Mg3CaGeN4 [Cm], magnesium vacancy, crystallographic site 2a located at 0.79, 0, 0.15 by r²SCAN with HSE06 band edges -> transition level ε(−/2−) measured from the VBM 1.14 eV, transition level ε(−/2−) measured down from the CBM 1.19 eV
monoclinic HfO2 [P21/c], S on O's site next to interstitial N by HSE06 (remark: S_O–N_i(-1) can rearrange into a lower defect; S_O–N_i(-3) may not be converged; S_O–N_i can rearrange into a lower defect; a level of S_O–N_i may be missing) -> transition level ε(−/3−) measured from the VBM 3.58 eV, transition level ε(−/3−) measured down from the CBM 2.10 eV
InAsS4 [I-4], arsenic vacancy by r²SCAN+rVV10 with HSE06 band edges (remark: further charges may be stable) -> transition level ε(+/−) measured from the VBM 1.55 eV, transition level ε(+/−) measured down from the CBM 1.39 eV
TiSi2O6 [C2/c], chlorine-for-oxygen substitution, site (0.14, 0.24, 0.22), multiplicity 8, Wyckoff letter f by HSE06 (remark: further charges may be stable) -> transition level ε(+/0) measured from the VBM 3.72 eV, transition level ε(+/0) measured down from the CBM 1.49 eV